With r²SCAN, we obtain for tetragonal BaNNbO₂ (#99) an electronic permittivity of 5.36, an ionic permittivity of 30.4, a refractive index of 2.31, a birefringence of 0.039, a reflectance below the gap of 0.157 and an electronic polarisability of 10.4 Å³ per formula unit.